| compound | space group | case | method | remark | magnetic moment per atom [μ_B/atom] |
|---|---|---|---|---|---|
| rhombohedral Y₃N₂ | R3̄m | - | r2SCAN+rVV10 | the magnetic order is undecided | 0.03 |
| rhombohedral CoRh₄Si₂ | R3̄m | all spins aligned parallel | HSE12s | - | 0.42 |
| La4Ni5Cu2 | P2/m | - | DFT-r2SCAN | - | 0.00 |
| monoclinic TaCuBa₂Te₅ | C2/m | - | DFT-r2SCAN | the magnetic order is undecided | 0.00 |
| orthorhombic CuBaO₂ | Cmcm | - | DFT-r2SCAN | - | 0.00 |
| Ni2Ga2Al | P-3m1 | - | DFT-PBEsol | - | 0.00 |
| monoclinic Mo₄Te₃ | P2₁/m | - | r2SCAN+rVV10 | - | 0.00 |
| hexagonal Ti₃SiB₄ | P6₃/mmc | - | DFT-r2SCAN | - | 0.00 |
| hexagonal Ti₁₀Si₃As₃ | P6̄2m | - | DFT-r2SCAN | - | 0.00 |
| tetragonal Sn₃GaNi₄TaHf₃ | P4̄2m | - | DFT-r2SCAN | - | 0.00 |
| rhombohedral Au₄RhBa₈ | R3̄m | - | DFT-r2SCAN | - | 0.06 |
| hexagonal MoO₂ | P6₃/mmc | - | r2SCAN+D4 | - | 0.00 |
| rhombohedral Zn₃CaCs₂F₁₂ | R3̄m | - | DFT-r2SCAN | - | 0.11 |
| monoclinic InIrCa₂O₆ | C2/m | - | DFT-HSE06 | - | 0.20 |
| monoclinic NbHf₄C₄N | Cm | - | DFT-PBEsol | - | 0.00 |
| tetragonal Al₂CuIr₂MnTi₂ | P4̄m2 | - | DFT-r2SCAN | - | 0.00 |